Calculations on C16H39NaO6Si3 (space group R3) with r²SCAN+rVV10 yield a band gap pressure coefficient of 338 meV/GPa, a theoretical band gap volume deformation potential of -2.78 eV, a theoretical dE_g^dir/d ln V of -2.86 eV and a bulk modulus of 8.2 GPa. With r²SCAN+U and HSE06, we obtain for RbAg$_{2}$FeV$_{2}$O$_{8}$ (space group P$\bar{3}$) a highest polar LO phonon frequency of 968 cm^-1. Calculations on Ca$_{2}$BiSb (space group R3m) with r²SCAN+rVV10 yield a magnitude of e²qQ/h at the Sb site of 576 MHz and a position of the highest-frequency peak in the antimony NQR spectrum of 173 MHz. With r²SCAN, we obtain for FeGa$_{3}$ (space group P4$_{2}$/mnm) a vibrational contribution to the free energy at 50 K of 34 meV/atom, a vibrational contribution to the free energy at 100 K of 31 meV/atom, a vibrational contribution to the free energy at 200 K of 14 meV/atom, a vibrational contribution to the free energy at 298 K of -13 meV/atom, a vibrational contribution to the free energy at 600 K of -140 meV/atom and a vibrational contribution to the free energy at 1000 K of -367 meV/atom. With HSE, we obtain for ZnHfO$_{3}$ (space group R3c) (-0.75% uniaxial strain along [1-100]) a theoretical direct band gap of 5.393 eV. Calculations on SrSm2Al2O7 (space group I4/mmm) (at 600 K) with r²SCAN yield an a-axis phonon thermal conductivity κ$_{ph}$ of 4.3 W/mK, a κ$_{lat}$ (b axis) of 4.3 W/mK and a lattice part of the thermal conductivity along c of 3.2 W/mK. With r²SCAN+rVV10 with HSE06 band edges, we obtain for a film of Ti(0001) on Sc$_{2}$O$_{2}$S(0001) (remark: this method failed a lab check: a barrier's change between two metals on one substrate) an n-type SBH of 0.418 eV and a p-type SBH of 2.83 eV. Calculations on a film of PtSi(101) on SrP(10$\bar{1}$0) with r²SCAN+rVV10 with HSE06 band edges (remark: this method failed a lab check: a barrier's change between two metals on one substrate) yield an n-type SBH of 0.56 eV and a p-type SBH of 0.57 eV.